Computed values

Pt3TeS2Se3 (No. 156) by rVV10 → unit-cell volume (9 atoms) 194.3 Å³
Fr2TlScCl6 (No. 225) by PET-MAD-S 1.6+D3(BJ) (machine-learned potential) → unit cell volume (Z = 4) 1329 Å³
Cr2Te3 (R-3) by DFT (PBE) → unit cell volume (hexagonal axes, 30 atoms) 754.4 Å³
YPd2Pb2 (I4/mmm) by DFT-LDA → volume of the unit cell 224.3 Å³, number of atoms in the cell 10
simple cubic Sn by DFT (PBE) → unit cell volume 30.20 Å³, number of atoms in the cell 1, volume per atom 30.20 Å³
Cu6PbWS8 (No. 216) by DFT (PBEsol) → cell volume V (64 atoms) 1268 Å³
Pa2NTe2 (P-3m1) by vdW-DF-cx → unit-cell volume (Z = 1) 123.5 Å³
Hg2SnPbP4 (No. 82) by vdW-DF-C09 → cell volume (16 atoms) 417.5 Å³
Co3AgCu3 (No. 160) by DFT (r2SCAN) → cell volume (hexagonal axes) 254.1 Å³, number of formula units Z 3
Ba3Hf2O7 (Cmmm) by HSE06+D3 → volume of the unit cell (24 atoms) 371.5 Å³
Li2Ba2ZrSe4S (No. 8) by DFT (PBEsol) → cell volume (Z = 2) 498.4 Å³, volume per atom 24.92 Å³
NaAuNpSe3 (No. 63) by r2SCAN+rVV10 → unit-cell volume 590.2 Å³, number of formula units Z 4
Rb2ThPbSeS3 (No. 6) by SevenNet-0 (machine-learned potential) → volume of the conventional unit cell (Z = 1) 254.8 Å³
LaNi8 (No. 166) by DFT (r2SCAN) → unit cell volume (hexagonal axes) 705.8 Å³, number of formula units Z 6
BaLaCuSe3 (No. 63) by PET-MAD-S 1.6 (machine-learned potential) → unit cell volume (Z = 4) 671.5 Å³, volume per atom 27.98 Å³
stibnite Sb2S3 by r2SCAN+rVV10 → unit cell volume 494.6 Å³, number of formula units Z 4